Within MS0, Ir2CuPt (space group Fm-3m) is found to have a conventional cell volume (Z = 4) of 217.9 Å³.
Ba2As (space group I4/mmm) was studied in HSE03, where its volume of the conventional unit cell (12 atoms) equals 458.8 Å³.
C40 titanium disilicide (space group P6_222, hexagonal) was studied in HSE06 hybrid DFT, where its unit cell volume equals 124.9 Å³ and its number of formula units Z equals 3.
trigonal LiNi2 (space group P-3m1, trigonal) was studied in HISS (remark: doubtful), where its volume of the conventional unit cell equals 35.48 Å³, its number of atoms in the cell equals 3 and its volume per atom equals 11.83 Å³.